SiAsTe₃ (R3̄, No. 148) by r2SCAN+rVV10 => CBM effective mass 0.19 m0